Simulation summary

r2SCAN+rVV10 predicts that monoclinic HfZrO₄(10-2) on tetragonal TiAl(101) (remark: an idealized interface; this method failed its lab check) has an inverse interfacial capacitance density in the static limit of -0.1 m²/F and an extra SiO₂-equivalent thickness with electronic and lattice screening of 0.0 Å.